Nb2PtS6 [C2/m, monoclinic] by r2SCAN+rVV10 -> electric field gradient (EFG) Vzz at niobium nuclei -4.84 ×10²¹ V/m², EFG asymmetry (Nb) 0.82, size of the Nb NMR quadrupolar coupling CQ 37.4 MHz, highest zero-field quadrupole resonance frequency of the Nb nuclei 5.88 MHz
KSnCl2F [P21/m] by r2SCAN+rVV10 -> electric field gradient (EFG) Vzz at potassium nuclei 0.61 ×10²¹ V/m², EFG asymmetry (K) 0.13, size of the K NMR quadrupolar coupling CQ 0.896 MHz, highest zero-field quadrupole resonance frequency of the K nuclei 0.449 MHz, electric field gradient (EFG) Vzz at tin nuclei -18.8 ×10²¹ V/m², EFG asymmetry (Sn) 0.18
NbPtRhV [Pmmm, orthorhombic] by DFT-r2SCAN -> largest on-site spin moment (sphere-integrated) 1.31 μ_B
orthorhombic BiNbO4 by HSE06 (on a learned potential's structures, which DFT didn't relax again where its forces were small, with any size correction from that potential's own relaxations, and in HSE06's lattice) -> lowest barrier to long-range interstitial Cu migration with the HSE06 hybrid functional 0.674 eV
As4CaCu6K2O18 [C2, monoclinic] by DFT-r2SCAN -> hole eff. mass (c direction) 12 m_e, mh* normal to the bc plane 24 m_e
Na2Ni3O5 [P-1, triclinic] by r2SCAN+U (remark: the magnetic order is undecided) -> maximum local magnetic moment 1.48 μ_B, energy by which FM order is favored over the best competing order -1 meV per magnetic atom
AlMnSi [I4mm, tetragonal] by DFT-HSE06 -> valence band complexity factor Nv*K* from HSE06 3.4, HSE06 hole effective mass along the lightest direction 0.87 m_e, HSE06 minimum direct VB1–VB2 splitting near the VBM 0.30 eV, assured HSE06 complexity factor for holes 2.2, assured m*_DOS,h (HSE06) 2.00 m_e
AgZr5 [P4/mmm, tetragonal] by DFT-r2SCAN -> Im ε_inter at ħω = 3 eV 14, Im ε_inter at ħω = 5 eV 7.4
CuGa3Sc2 [Pmm2, orthorhombic] by DFT-HSE06 -> N(E) within ~0.4 eV of EF 0.419 states/eV per atom
Sc2MnRh3 [Cmmm] by DFT-r2SCAN -> Sc magnetic moment -0.09 μ_B, Mn magnetic moment 4.04 μ_B
FOY [Pnma, orthorhombic], negative charge carriers (e⁻) by r2SCAN + spin-orbit coupling -> thermoelectric power at 900 K and a carrier density of 1e+18 cm⁻³ -722 uV/K, thermoelectric power at 900 K and a carrier density of 1e+19 cm⁻³ -525 uV/K, thermoelectric power at 900 K and a carrier density of 1e+20 cm⁻³ -340 uV/K, thermoelectric power at 900 K and a carrier density of 1e+21 cm⁻³ -199 uV/K
BaFe4O8Sr [P-31m, trigonal], at a temperature of 300 K by r2SCAN+U -> lattice thermal conductivity κL 1.4 W m-1 K-1, κ_lat without phonon-isotope scattering 1.4 W m-1 K-1, lattice contribution to the thermal conductivity with 100 nm grains 1.3 W m-1 K-1, phononic thermal diffusivity 0.64 mm²/s, isochoric volumetric heat capacity 2.20 MJ/(m³ K), heat-capacity-weighted anharmonic linewidth (% of frequency) 5.5
O6RhTeY [P-31c, trigonal], at a temperature of 600 K by DFT-r2SCAN -> κph ∥ a 7.5 W m-1 K-1, LTC along the b-axis 7.5 W m-1 K-1, c-axis phonon thermal conductivity kph 4.6 W m-1 K-1
PrSbO4 [P21/c], at 300 K by DFT-r2SCAN -> frequency at 50% cumulative lattice thermal conductivity for 100 nm grains 84 cm^-1, frequency at 90% cumulative lattice thermal conductivity for 100 nm grains 299 cm^-1
AgNbO(SeO3)2 [Cmcm] by r2SCAN+rVV10 -> pressure coefficient of the band gap dE_g/dP -32.5 meV/GPa, calculated band gap volume deformation potential 1.51 eV, calculated volume deformation potential of the minimum direct band gap 1.51 eV, bulk modulus −V(∂P/∂V) 46.3 GPa
N2S2Y2Zr [P21/m, monoclinic] by r2SCAN+rVV10 -> ρ 4.68 g cm⁻³, decomposition energy ΔEd (compound minus competing phases) 19 meV atom⁻¹, E_coh 6.52 eV atom⁻¹
Co4PdNi [P-6m2] by DFT-HSE06 -> calculated Eg 0.00 eV
GdI [R-3m, rhombohedral] by r2SCAN+rVV10 -> ρλ along the worst axis 238 ×10⁻¹⁶ Ω m², spin polarisation of the current 31 %
Bi14Mo5O36 [C2, monoclinic], negative charge carriers (e⁻) by r2SCAN + spin-orbit coupling (remark: The electrons are so heavy that they may hop rather than move in bands, which the calculation assumes) -> thermoelectric power at 900 K and a carrier density of 1e+18 cm⁻³ -741 uV/K, thermoelectric power at 900 K and a carrier density of 1e+19 cm⁻³ -542 uV/K, thermoelectric power at 900 K and a carrier density of 1e+20 cm⁻³ -344 uV/K, thermoelectric power at 900 K and a carrier density of 1e+21 cm⁻³ -143 uV/K
scheelite-type GeHfO4, N substitutional on O (N(O)), in the growth limit that most favours this defect by r2SCAN with HSE06 band edges (remark: further charges may be stable) -> formation energy at the VBM for charge state +3 -0.98 eV, formation energy at the VBM for charge state +1 1.50 eV, formation energy at the VBM for charge state 0 2.98 eV, formation energy at the VBM for charge state -1 5.34 eV
FMn5O9 [P1, triclinic], at a temperature of 600 K by r2SCAN+U+rVV10 -> median mean free path of heat-carrying phonons 28 nm, median group velocity vg of the heat carriers 4.9 km s⁻¹, median τph (heat carriers) 5.7 ps
BiNpO4 [P4/mmm, tetragonal] by r2SCAN shifted to the HSE06 gap -> calculated excess of the optical onset over the energy gap 0.28 eV, E_onset (direct absorption, α = 10/μm) 1.50 eV, linear absorption coefficient (direct transitions, 589 nm) 42 per μm, η_max of an ideal 0.5 μm thick solar cell (direct transitions only) 22.3 %
LaN3W [R3c, rhombohedral], (02-21) surface plane by DFT-r2SCAN -> surface energy γ 1.46 J/m²
2H-AlN, C substitutional on N complexed with a C substitutional on N (C(N)–C(N)) by DFT-HSE06 (remark: C_N–C_N(+3) may not be converged) -> (+2/+3) defect level above the top of the valence band 1.04 eV, (+2/+3) defect level below the bottom of the conduction band 4.56 eV
wolframite InO4Ta [P2/c, monoclinic], (001) biaxial strain, ε = +1% by CAM-B3LYP -> calculated Eg^dir 8.635 eV
MgYRh2Si2 [P-3m1] by MACE-MPA-0 (machine-learned potential) -> mean atomic volume 17.1 Å³ per atom
C7H6CuMo2N4O7 [P-1, triclinic], (102) surface plane, top layer O, then O and OH, from the bulk band edges by r2SCAN+rVV10 -> surface ionization potential 6.75 eV
Cl6RbTc [R-3m, rhombohedral] by r2SCAN+rVV10 -> mean imaginary part of the interband dielectric function from 800 to 2500 nm 1.5
Hf4ZrC4 [Cm] by DFT-r2SCAN -> mean atomic volume 14.0 Å³ per atom
CaO6Ru2Sr [C2/m, monoclinic] by DFT-r2SCAN (remark: doubtful: two programs disagree under PBEsol) -> lattice constant c 14.69 Å
Al2Sr2Zn15 [R-3m, rhombohedral] by DFT-r2SCAN -> hyperbolic bandwidth 0.00 eV, mean imaginary part of the interband dielectric function from 800 to 2500 nm 64
Au2Ca8Pd3 [Cmmm, orthorhombic] by DFT-r2SCAN -> D(EF) with spin-orbit interaction 0.40 per eV per atom